Computed values

r2SCAN+rVV10 predicts that ZrNbTe4 (P2/m, No. 10) has an average Bader charge of Zr of 1.67 e, an average Bader charge of Nb of 1.28 e and an average Bader charge of Te of -0.74 e.